Computed values

MoO3 (100) [Pnma]/Rb2SnCl6 (111) [Fm-3m] by r2SCAN+rVV10 → interface separation energy 0.16 J/m^2, shortest nearest-neighbor distance across the interface 2.99 Å, interface dipole 0.07 eV
CaF2 (110) [Fm-3m]/GdScO3 (100) [Pnma] by r2SCAN+rVV10 → interface separation energy 1.25 J/m^2, shortest nearest-neighbor distance across the interface 2.24 Å, interface dipole -1.57 eV
R-3m CaCN2(01-12) on F-43m ZnS(110) by r2SCAN+rVV10 → interface separation energy 1.03 J/m^2, shortest nearest-neighbor distance across the interface 2.16 Å, interface dipole -2.17 eV
BaMg2Sb2 (0001) [P-3m1]/BaZrN2 (001) [P4/nmm] by r2SCAN+rVV10 → interface separation energy 1.16 J/m^2, shortest nearest-neighbor distance across the interface 2.03 Å, interface dipole 2.71 eV
NbN (10-10) [P-6m2]/Ni (111) [Fm-3m] by r2SCAN+rVV10 → interface separation energy 3.28 J/m^2, shortest nearest-neighbor distance across the interface 1.87 Å, contact potential Vc 0.53 eV
Nb3Te4 (11-20) [P63/m]/PtCoO2 (0001) [R-3m] by r2SCAN+rVV10 → interface separation energy 3.14 J/m^2, shortest nearest-neighbor distance across the interface 2.41 Å, contact potential Vc -0.59 eV
LaBO3 (101) [Pnma]/C (100) [Fd-3m] by r2SCAN+rVV10 → interface separation energy 0.87 J/m^2, shortest nearest-neighbor distance across the interface 1.46 Å
Fm-3m Au(110) on Pm-3m FeCo(110) by r2SCAN+rVV10 → interface separation energy 3.30 J/m^2, shortest nearest-neighbor distance across the interface 2.58 Å, contact potential Vc 0.06 eV
Sb (0001)/rhombohedral trifluoride-structured AlF3 (11−20) by r2SCAN+rVV10 (remark: this method failed a lab check: a work of adhesion's change between two substrates) → work of interfacial separation per unit area 0.210 J/m^2, min(W_sep, 2γ_metal) 0.214 J/m^2, equilibrium contact angle 107 degrees
Pd(111) on Ga2O3(11−20) (corundum structure) by r2SCAN+rVV10 (remark: this method failed a lab check: a work of adhesion's change between two substrates) → work of interfacial separation per unit area 1.39 J/m^2, min(W_sep, 2γ_metal) 1.39 J/m^2, equilibrium contact angle 105 degrees
Pd (001)/trigonal boria-structured B2O3 (01−11) by r2SCAN+rVV10 (remark: this method failed a lab check: a work of adhesion's change between two substrates) → work of interfacial separation per unit area 0.52 J/m^2, min(W_sep, 2γ_metal) 0.52 J/m^2, equilibrium contact angle 139 degrees
Bi2O2Se (103) [I4/mmm]/SrCuAs (0001) [P63/mmc] by r2SCAN+rVV10 → interface separation energy 0.96 J/m^2, shortest nearest-neighbor distance across the interface 2.39 Å
CdS (110) [F-43m]/KH (110) [Fm-3m], lattice match 3 by r2SCAN+rVV10 → interface separation energy 1.17 J/m^2, shortest nearest-neighbor distance across the interface 1.85 Å, interface dipole 3.31 eV
YB6 (110) [Pm-3m]/InGaAs2 (001) [P-4m2] [zincblende (100)], lattice match 4 by r2SCAN+rVV10 (remark: this method failed a lab check: work of separation) → interface separation energy 1.54 J/m^2
I-43d Bi4Ge3O12(100) on Pnna GeAsSe(001) by r2SCAN+rVV10 → interface separation energy 0.155 J/m^2, shortest nearest-neighbor distance across the interface 1.76 Å
TlBiS2 (0001) [R-3m]/InP (111)B [F-43m] by r2SCAN+rVV10 → interface separation energy 0.745 J/m^2, shortest nearest-neighbor distance across the interface 2.79 Å, interface dipole -0.871 eV
Li (100) [Im-3m]/TiRe (100) [Pm-3m] by r2SCAN+rVV10 → interface separation energy 2.73 J/m^2, shortest nearest-neighbor distance across the interface 2.63 Å, contact potential Vc -1.65 eV
Cr (110)/C-ended tungsten carbide-structured MoC (0001) by r2SCAN+rVV10 → work of interfacial separation per unit area 7.35 J/m^2, min(W_sep, 2γ_metal) 6.27 J/m^2, equilibrium contact angle 0 degrees, interface distance d_int 1.26 Å
CrN (100) [Fm-3m]/MgO (100) [Fm-3m] by r2SCAN+rVV10 → interface separation energy 2.98 J/m^2, shortest nearest-neighbor distance across the interface 2.11 Å, interface dipole 1.90 eV
Mg4Nb2O9 (0001) [P-3c1]/MoSe2 (0001) [P63/mmc] by r2SCAN+rVV10 → interface separation energy 0.429 J/m^2, shortest nearest-neighbor distance across the interface 2.82 Å, interface dipole -0.0352 eV
CaMg2N2 (0001) [P-3m1]/InP (100) [F-43m] by r2SCAN+rVV10 → interface separation energy 1.01 J/m^2, shortest nearest-neighbor distance across the interface 2.20 Å, interface dipole -1.75 eV
AuSn (10-11) [P63/mmc]/CoSi (100) [P213] by r2SCAN+rVV10 → interface separation energy 2.09 J/m^2, shortest nearest-neighbor distance across the interface 2.29 Å, contact potential Vc 0.04 eV
WO3 (001) [P4/nmm]/SrWO4 (001) [I41/a] by r2SCAN+rVV10 → interface separation energy 0.834 J/m^2, shortest nearest-neighbor distance across the interface 2.08 Å, interface dipole 0.479 eV
MoTe2 (001) [P21/m]/BaNb7O9 (001) [P4/mmm] by r2SCAN+rVV10 → interface separation energy 0.79 J/m^2, shortest nearest-neighbor distance across the interface 3.43 Å, contact potential Vc 3.44 eV